Computed values

When ZrMnP₂S (space group I4/mmm, No. 139) is calculated with r²SCAN+rVV10, the magnetic moment is 0.00 μB per atom.
When VSSe (space group Cm, No. 8) is calculated with r²SCAN+D3(BJ), the magnetic moment is 0.33 μB per atom.
When Fe₂Co₃Ge (space group P3̄m1, No. 164) is calculated with SCAN, the magnetic moment is 1.82 μB per atom.
When Sc₄Co₂CuZn (space group R3̄m, No. 166) is calculated with r2SCAN, the magnetic moment is 0.11 μB per atom.
When LiCa3Al6O12 (space group Cmm2) is calculated with r2SCAN, the magnetic moment is 0.00 μB per atom.
We ran r²SCANh on CaVSiO₅ (space group P2₁/c, No. 14) and found that its magnetic moment is 0.00 μB per atom.
When Fe₃Ge (space group Pm3̄m, No. 221) (-1.6% biaxial strain in the (001) plane) is calculated with mBEEF, the magnetic moment is 1.87 μB per atom. When unstrained Fe3Ge (cubic L1_2 (ε1), Pm-3m) is measured, the saturation moment per atom is 1.65 μB (0 K).
We ran r2SCAN on Nb₂Cr₃Ir (space group P6₃/mmc, No. 194) and found that its magnetic moment is 0.00 μB per atom.
When InSiS (space group R3̄m, No. 166) is calculated with r²SCAN+rVV10, the magnetic moment is 0.00 μB per atom.
When PuRhH₄ (space group Cmcm, No. 63) is calculated with r2SCAN, the magnetic moment is 0.91 μB per atom.
When Na₆InF₁₂ (space group R3̄, No. 148) is calculated with r2SCAN, the magnetic moment is 0.16 μB per atom.
When Ni8In2P (space group P4/mmm) is calculated with r2SCAN, the magnetic moment is 0.04 μB per atom.
We ran r²SCAN+U on SrAg₂CuF₆ (space group P2₁/c, No. 14) and found that its magnetic moment is 0.10 μB per atom.
We ran r2SCAN on La₃CuO₆ (space group Cmc2₁, No. 36) and found that its magnetic moment is 0.20 μB per atom.
When ZnCr2O4 (space group Fd-3m) is calculated with BLYP (remark: in its own antiferromagnetic order), the magnetic moment is 0.00 μB per atom.
When MoMn2B4 (space group Immm) is calculated with r2SCAN, the magnetic moment is 0.61 μB per atom.
We ran r2SCAN on NaBa₄Be₂Zr₂B₆O₁₈Cl₃ (space group P4₂nm, No. 102) and found that its magnetic moment is 0.00 μB per atom.
We ran N12 on Y₂Ir₂Co (space group Immm, No. 71) (at 15 GPa) and found that its magnetic moment is 0.13 μB per atom.
We ran r2SCAN on Cu(HSO4)2 (space group P21/c) and found that its magnetic moment is 0.08 μB per atom.
We ran r²SCAN+U on BiScCr₂O₆ (space group R3, No. 146) and found that its magnetic moment is 0.00 μB per atom.
When a (101̄0) slab of NiGaF₆ (space group R3̄, No. 148) (7.1 Å film) is calculated with r2SCAN (remark: doubtful), the magnetic moment is 0.23 μB per atom.
When Na₃CeSb₂Te₆ (space group C2/m, No. 12) is calculated with r²SCAN+rVV10, the magnetic moment is 0.00 μB per atom.
We ran r2SCAN on Rb₂HfTe₃O₁₂ (space group R3̄m, No. 166) and found that its magnetic moment is 0.00 μB per atom.
When Cs₄TlNp₃O₁₂ (space group I4/mmm, No. 139) is calculated with r²SCAN+U, the magnetic moment is 0.00 μB per atom.
When YSc4Zr (space group Amm2) is calculated with PBEsol, the magnetic moment is 0.00 μB per atom.
When KCuPu₂Te₄ (space group Cmcm, No. 63) is calculated with r²SCAN+rVV10, the magnetic moment is 0.00 μB per atom.
We ran LAK on Sr₂₁Zn₄₁Si₃P₄₀ (space group P3, No. 143) and found that its magnetic moment is 0.00 μB per atom.
We ran r2SCAN on CaMn6Ge6 (space group P6/mmm) and found that its magnetic moment is 1.06 μB per atom.
We ran rSCAN on NiO (space group Pm-3m) (remark: not the ground state) and found that its magnetic moment is 1.00 μB per atom.
When NpO₂ (space group Fm3̄m, No. 225) is calculated with r2SCAN, the magnetic moment is 1.00 μB per atom.
When Ni₃Pt₈Cu (space group P3̄m1, No. 164) is calculated with r2SCAN (remark: the magnetic order is undecided), the magnetic moment is 0.15 μB per atom.
When Tl₃WI₂Br₆ (space group P1̄, No. 2) is calculated with r²SCAN+U+rVV10, the magnetic moment is 0.00 μB per atom.